Calculated properties

Within DFT (r2SCAN), BaLa2Mg3 [P4/mmm, No. 123] is found to have a volume of the conventional unit cell (Z = 1) of 208.0 Å³.
B3Al5As3Sb5 [R3m] was studied in PET-MAD-S 1.6 (machine-learned potential), where its volume of the conventional unit cell (hexagonal axes, 48 atoms) equals 1096 Å³ and its volume per atom equals 22.83 Å³.
BiInNi [F-43m, No. 216] was studied in DFT (r2SCAN), where its volume of the conventional unit cell (12 atoms) equals 260.4 Å³.
H3NO4 [R3, No. 146] was studied in r2SCAN+rVV10, where its volume of the conventional unit cell (hexagonal axes) equals 210.2 Å³, its number of formula units Z equals 3 and its volume per atom equals 8.760 Å³.
Within DFT (r2SCAN), CGeZr2 [R3m, No. 160] is found to have a volume of the conventional unit cell (hexagonal axes, Z = 3) of 199.1 Å³ and a volume per atom of 16.59 Å³.
AlGaN2Y6 [Fm-3m, No. 225] was studied in DFT (PBEsol), where its volume of the conventional unit cell (40 atoms) equals 835.6 Å³.
Within SG4, CuNi5Sb2 [I4/mmm] is found to have a volume of the conventional unit cell (16 atoms) of 203.2 Å³.
Within DFT (PBEsol), LuO7PtRbTe [Ima2, No. 46] is found to have a volume of the conventional unit cell (Z = 4) of 562.8 Å³ and a volume per atom of 12.79 Å³.